Simulation summary

1. rhombohedral ScInS<sub>2</sub> (#166): r²SCAN shifted to the HSE06 gap refractive index extrapolated to infinite wavelength 2.93, high-frequency dielectric constant ε<sub>∞</sub> 8.59, real part of the complex refractive index at 589 nm 3.34, Δn(λ → ∞) 0.147, birefringence Δn at 589 nm 0.204, E<sub>onset</sub> (direct absorption, α = 1/μm) 2.36 eV
2. hexagonal Ti<sub>6</sub>FeP<sub>2</sub> (#189): r²SCAN (remark: With all its spins parallel, the crystal lies 2.4 meV per spin above this order in r2SCAN, which is far more than in the model. So its spins don't follow the model, and none of these values can be relied on) ⟨μ<sub>spin</sub>(Fe)⟩ including induced moments 0.40 μ_B
3. Fm-3m Pt(110) on I4/mmm La2O2Te(103): r²SCAN+rVV10 shortest nearest-neighbor distance across the interface 2.08 angstrom, interface dipole (ID) 1.94 eV
4. zinc blende SnGe, +4.5% biaxial strain in the (001) plane: GFN1-xTB (tight binding) mean atomic volume 29.0 Å³/atom
5. CdBeTe2 (Pna21): HSE06+D3 mean atomic volume 26.6 Å³/atom
6. Cs₃RbK₂F₆ (#12): r²SCAN m<sub>e</sub>*[100] 0.44 m_0, electron m* (∥ b) 0.44 m_0, effective mass of electrons along the ab-plane normal 0.51 m_0
7. orthorhombic Ti<sub>4</sub>ZnGa<sub>3</sub> (#69): r²SCAN (remark: metallic, and in good metals electrons carry most of the heat) ratio of bulk to shear moduli (K/G) 1.84, longitudinal speed of sound 5.90 km/s, transverse sound velocity 3.31 km/s, average acoustic velocity 3.69 km/s, Debye temperature T<sub>D</sub> 442 K, amorphous limit of the lattice thermal conductivity 1.1 W m⁻¹ K⁻¹
8. tetragonal Mn<sub>4</sub>Al<sub>3</sub>GaGe<sub>4</sub> (#107): GGA-PBEsol incompressibility 137 GPa
9. orthorhombic Sr<sub>2</sub>MnMoN<sub>4</sub> (#59): r²SCAN and HSE06 static ε<sub>r</sub> 16.5
10. tetragonal KCeCuTe<sub>4</sub> (#129): r²SCAN+rVV10 first-neighbor distance r(Cu–Te) 2.66 angstrom, d<sub>NN</sub>(Te–Te) 3.13 angstrom, first-neighbor distance r(Ce–Te) 3.25 angstrom, first-neighbor distance r(K–Te) 3.48 angstrom
11. BeSnSb2 (I-42d), (110) surface, 14.9 Å film: rev-vdW-DF2 (remark: doubtful) electron work function 4.68 eV
12. cubic Tl<sub>3</sub>NpO<sub>6</sub> (#225): r²SCAN energy separation between the two highest valence bands 0.63 eV
13. hexagonal Zr<sub>5</sub>Sb<sub>3</sub>S (#193), dilute-limit Hf incorporation: r²SCAN (remark: it replaces Zr) E<sub>sol</sub> at the solubility limit 0.07 eV, ΔV on adding the solute -1.3 Å³ per solute atom
14. tetragonal BaAgCuSiTe<sub>4</sub> (#82), temperature: 600, bands: hse06, carriers: holes, doping: 19: AMSET without the carriers' screening of phonons (r²SCAN's bands fitted to HSE06's, with spin-orbit coupling) p-type Seebeck coefficient S (10¹⁹ cm⁻³, 600 K, AMSET) 348 uV/K, (S²σ)_max for hole doping (AMSET, T = 600 K) 5.8 μW/(cm K²), peak thermoelectric power factor (PF) for holes along the most favorable axis calculated with AMSET at 600 K 6.5 μW/(cm K²), thermoelectric power factor (PF) anisotropy ratio, best/worst axis, with hole doping optimized for the best axis (AMSET, T = 600 K) 1.4, ZT_max (p-type, T = 600 K, κ<sub>ph</sub> assumed) 0.29
15. tetragonal Ca<sub>8</sub>P<sub>5</sub>Cl (#82): r²SCAN rms vibrational amplitude of calcium in the c direction at 298 K 0.101 angstrom, r.m.s. amplitude of thermal vibration of Ca transverse to the c-axis at T = 298 K 0.103 angstrom, rms vibrational amplitude of phosphorus in the c direction at 298 K 0.092 angstrom, r.m.s. amplitude of thermal vibration of P transverse to the c-axis at T = 298 K 0.096 angstrom, rms vibrational amplitude of chlorine in the c direction at 298 K 0.176 angstrom, r.m.s. amplitude of thermal vibration of Cl transverse to the c-axis at T = 298 K 0.118 angstrom
16. monoclinic Cs<sub>2</sub>ReBr<sub>4</sub>Cl<sub>2</sub> (#12): r²SCAN+rVV10 energy offset ΔE to the next same-spin valence band 0.03 eV